Simulation summary

At the r2SCAN+rVV10 level, Sc5U3S8 (R-3m, #166) shows a density of 6.53 g/cm³, an energy above competing phases of 45 meV/atom, a cohesive energy of 5.94 eV/atom and a states at Fermi level of 0.78 per eV per atom.
At the r2SCAN level, RbLuF4 (Pnma, #62) shows a density of 4.84 g/cm³ and a cohesive energy of 5.34 eV/atom.